{"formula": "ordered Cd0.2Hg0.6Mg0.2Se", "sg": "Imm2", "case": "P = 3 GPa", "xc": "HSE06", "reflectivity at 589 nm [%]": 23.46, "refractive index at a wavelength of 589 nm": 2.797, "refractive index at a wavelength of 193 nm": 2.336, "193 nm extinction coefficient": 1.505}